Calculated properties

At the r2SCAN+rVV10 with HSE06 band edges level, a Pt(111)/cubic ZrO2(111) Schottky contact (remark: this method failed a lab check: a barrier's change between two metals on one substrate) shows an n-type Schottky barrier height of 2.29 eV and a p-type Schottky barrier height of 2.70 eV. According to r2SCAN+rVV10 with HSE06 band edges, a CuTe(001)/Ca4P2O(001) Schottky contact (remark: this method failed a lab check: a barrier's change between two metals on one substrate) has an n-type Schottky barrier height of 1.58 eV and a p-type Schottky barrier height of 0.459 eV. According to r2SCAN+rVV10 with HSE06 band edges, P63/mcm Y5Si3(0001) on R-3m KLaS2(0001) (remark: this method failed a lab check: a barrier's change between two metals on one substrate) has an n-type Schottky barrier height of 0.31 eV and a p-type Schottky barrier height of 3.13 eV. According to r2SCAN with HSE06 band edges, the LaGa2/6H-SiC(0001) interface (remark: this method failed its lab check) has an n-type Schottky barrier height of 1.14 eV and a p-type Schottky barrier height of 1.77 eV. According to r2SCAN+rVV10 with HSE06 band edges, Al(111) deposited on La2O3(0001) has an n-type Schottky barrier height of 1.48 eV. According to r2SCAN+rVV10 with HSE06 band edges, a Mg(0001)/B6As(01-12) Schottky contact (remark: this method failed a lab check: a barrier's change between two metals on one substrate) has an n-type Schottky barrier height of 1.06 eV and a p-type Schottky barrier height of 2.33 eV. According to r2SCAN+rVV10 with HSE06 band edges, an α-W(110)/ScAl3N4(010) [wurtzite (11-20)] Schottky contact (remark: this method failed a lab check: a barrier's change between two metals on one substrate) has an n-type Schottky barrier height of 2.22 eV and a p-type Schottky barrier height of 2.82 eV. At the r2SCAN+rVV10 with HSE06 band edges level, ML WSi2N4 on a Rh(111) electrode (remark: this method failed a lab check: a barrier's change between two contacts, against spectra) shows an n-type Schottky barrier height of 1.375 eV and a p-type Schottky barrier height of 1.32 eV. At the r2SCAN with HSE06 band edges level, the Re/Si(001) interface shows an n-type Schottky barrier height of 0.462 eV and a p-type Schottky barrier height of 0.657 eV. In experiments on Re on Si, the Schottky barrier for electrons is 0.77 eV ((100) face, n-type Si, polycrystalline metal, I-V). According to r2SCAN+rVV10 with HSE06 band edges, Fm-3m Au(111) on P63/mmc Na3P(10-10) (remark: this method failed a lab check: a barrier's change between two metals on one substrate) has an n-type Schottky barrier height of 0.468 eV and a p-type Schottky barrier height of 0.690 eV. At the r2SCAN with hybrid band edges level, amorphous Ba0.8La0.2O1.1 on Si (remark: a learned potential made the glass; this method failed its lab check) shows a conduction-edge offset (Ba0.8La0.2O1.1 relative to Si) of 1.065 eV and a valence-edge offset (hole barrier) of 2.023 eV. At the r2SCAN+rVV10 with HSE06 band edges level, Fm-3m Co2MnGe(111) on P-3m1 AgScSe2(0001) (remark: this method failed a lab check: a barrier's change between two metals on one substrate) shows an n-type Schottky barrier height of 0.376 eV and a p-type Schottky barrier height of 0.975 eV. At the r2SCAN+rVV10 with HSE06 band edges level, Ta(110) deposited on rutile-type GeO2(101) shows an n-type Schottky barrier height of 0.97 eV. At the r2SCAN with hybrid band edges level, amorphous Lu0.9Ti0.1O1.55 on GaN (remark: a learned potential made the glass; this method failed a lab check: barrier for electrons) shows a conduction-edge offset (Lu0.9Ti0.1O1.55 relative to GaN) of 1.41 eV. At the r2SCAN+rVV10 with HSE06 band edges level, a Ru(0001)/K2PdCl4(001) Schottky contact (remark: this method failed a lab check: a barrier's change between two metals on one substrate) shows an n-type Schottky barrier height of 1.90 eV and a p-type Schottky barrier height of 1.15 eV. At the r2SCAN with HSE06 band edges level, the TaSi2/In2AsP(001) interface (remark: this method failed a lab check: a barrier's change between two contacts on one III–V crystal; this method failed a lab check: a barrier's change between two nitrides or other such compounds on Si or Ge) shows an n-type Schottky barrier height of -0.116 eV and a p-type Schottky barrier height of 0.867 eV. According to r2SCAN with HSE06 band edges, Nb3Rh on c-BN(001) (remark: this method failed its lab check) has an n-type Schottky barrier height of 3.37 eV and a p-type Schottky barrier height of 2.41 eV. At the r2SCAN with HSE06 band edges level, the Ta/Cd2SeTe(001) interface (remark: this method failed a lab check: a barrier's change between two contacts on one III–V crystal; this method failed a lab check: a barrier's change between two nitrides or other such compounds on Si or Ge) shows an n-type Schottky barrier height of 0.243 eV and a p-type Schottky barrier height of 0.854 eV. According to r2SCAN+rVV10 with HSE06 band edges, an Au(100)/CaH2(001) Schottky contact, coincidence cell 3 (remark: this method failed a lab check: a barrier's change between two metals on one substrate) has an n-type Schottky barrier height of 1.87 eV and a p-type Schottky barrier height of 2.26 eV. According to r2SCAN with hybrid band edges, after melting in r2SCAN, the a-Al2O3/Si interface (remark: this method failed its lab check) has a conduction-edge offset (Al2O3 relative to Si) of 1.792 eV. As measured, the interface of Si with Al2O3 (amorphous) has a conduction band offset of 2.2 eV (Al2O3's edge is the higher, film). At the r2SCAN with HSE06 band edges level, the Pd/CdSe(10-10) interface (remark: this method failed a lab check: a barrier's change between two contacts on one III–V crystal; this method failed a lab check: a barrier's change between two nitrides or other such compounds on Si or Ge) shows an n-type Schottky barrier height of 0.128 eV and a p-type Schottky barrier height of 1.29 eV. Experiment gives Pd on CdSe a Schottky barrier for electrons of 0.42 eV (n-type). According to r2SCAN+rVV10 with HSE06 band edges, TiN(001) deposited on ScPO4(100) has an n-type Schottky barrier height of 1.14 eV. According to r2SCAN+rVV10 with HSE06 band edges, Cmcm ScSi(010) on P21/c Bi2O3(10-1) (remark: this method failed a lab check: a barrier's change between two metals on one substrate) has an n-type Schottky barrier height of 1.12 eV and a p-type Schottky barrier height of 1.94 eV. At the r2SCAN+rVV10 with HSE06 band edges level, a Ti2AlN(0001)/Li3Sb(110) Schottky contact, coincidence cell 4 (remark: this method failed a lab check: a barrier's change between two metals on one substrate) shows an n-type Schottky barrier height of 0.0386 eV and a p-type Schottky barrier height of 0.990 eV.